Computed values

[r2SCAN+rVV10] HgCd₃Te₄ [I-42m]: density = 6.28 g/cm³, energy above competing phases = 3 meV/atom, cohesive energy = 2.25 eV/atom
[r2SCAN+rVV10 with HSE06 band edges] CsCl-type TmTl(110)/zinc-blende ZnTe(110) contact (remark: this method failed a lab check: a barrier's change between two metals on one substrate; 4f levels left out): electron barrier = 0.897 eV, hole barrier = 1.14 eV